DFT (PBEsol) gives AuCuZn2 in Pmmn a cell volume (8 atoms) of 110.9 Å³ and a volume per atom of 13.86 Å³.
GFN1-xTB (tight binding) predicts that ε-dititanium nitride in P4₂/mnm has a cell volume of 73.88 Å³ and a number of formula units Z of 2.
r2SCAN meta-GGA predicts that TiMoC2 in R3m has a cell volume (hexagonal axes) of 123.1 Å³ and a number of formula units Z of 3.
r2SCAN+rVV10 predicts that fluorine in C2/m has a cell volume of 50.16 Å³ and a number of atoms in the cell of 4.